When the (112̄0) surface plane of KSn₂AsBr₂ in P6̄m2 (film 8.3 angstroms in thickness) is calculated with HSE06, the theoretical smallest direct gap is 1.101 eV.